NiRuGe (Cm)
functional: DFT (r2SCAN)
volume: 12.8 Å³ per atom